DFT results

| Formula | Theory | Remark | AF thermal conductivity at 300 K [W/(m·K)] | Thermal diffusivity D at T = 300 K [mm²/s] |
|---|---|---|---|---|
| amorphous SiO₂–SrO–CaO (60 mol% SiO₂, 24 mol% SrO, 16 mol% CaO) | r2SCAN+rVV10 | a learned potential made the glass; this method failed its lab check; its conductivities tend to be low | 0.692 | 0.358 |
| amorphous Ta₂O₅–Ga₂O₃ (79 mol% Ta₂O₅, 21 mol% Ga₂O₃) | r2SCAN+rVV10 | a learned potential made the glass; this method failed its lab check; its conductivities tend to be low | 0.665 | 0.300 |
| amorphous Bi₂O₃–Ta₂O₅ (50 mol% Bi₂O₃, 50 mol% Ta₂O₅) | r2SCAN+rVV10 | a learned potential made the glass; this method failed its lab check; its conductivities tend to be low | 0.566 | 0.267 |
| amorphous Ge₂₃Se₅₃S₂₄ (at.%) | r2SCAN+rVV10 | a learned potential made the glass; this method failed its lab check; its conductivities tend to be low | 0.131 | 0.103 |
| amorphous SnO₂-ZnO-In₂O₃ (molar ratio 54.8:37.6:7.5) | r2SCAN+rVV10 | a learned potential made the glass; this method failed its lab check; its conductivities tend to be low | 0.794 | 0.312 |
| amorphous In₂O₃–SiO₂–SnO₂ (60 mol% In₂O₃, 30.4 mol% SiO₂, 9.6 mol% SnO₂) | r2SCAN+rVV10 | a learned potential made the glass; this method failed its lab check; its conductivities tend to be low | 0.713 | 0.295 |
| amorphous Si₀.₆₆La₀.₃₄O₁.₂N₀.₄₂ | r2SCAN+rVV10 | a learned potential made the glass; this method failed its lab check; its conductivities tend to be low | 0.683 | 0.347 |
| amorphous HfO₂–SiO₂ (61 mol% HfO₂, 39 mol% SiO₂) | r2SCAN+rVV10 | a learned potential made the glass; this method failed its lab check; its conductivities tend to be low | 0.673 | 0.296 |
| amorphous C₇₉H₂₁ (density 2.713 g/cm³) | r2SCAN+rVV10 | a learned potential made the glass; the glass is under strong stress; this method failed its lab check; its conductivities tend to be low | 1.83 | 0.951 |
| amorphous ZrO₂–Nb₂O₅–TiO₂ (60.6 mol% ZrO₂, 21.2 mol% Nb₂O₅, 18.2 mol% TiO₂) | r2SCAN+rVV10 | a learned potential made the glass; this method failed its lab check; its conductivities tend to be low | 0.983 | 0.398 |
| amorphous Si72La28 oxide | r2SCAN+rVV10 | a learned potential made the glass; this method failed its lab check; its conductivities tend to be low | 0.649 | 0.349 |
| amorphous Ta₂O₅–SiO₂ (42.9 mol% Ta₂O₅, 57.1 mol% SiO₂) | r2SCAN+rVV10 | a learned potential made the glass; this method failed its lab check; its conductivities tend to be low | 0.628 | 0.321 |